Calculated properties

Q: What does r2SCAN+rVV10 give for C11H10N2O4 (space group P-1, #2)?
A: The energy above the ground-state hull is 190 meV per atom, the cohesive energy is 5.13 eV per atom and the density ρ is 1.51 g/cc.

Task: estimate the r2SCAN+U result for ZnFeSiO4·H2O (space group Cc).
Answer: energy above the ground-state hull 17 meV per atom and density ρ 3.97 g/cc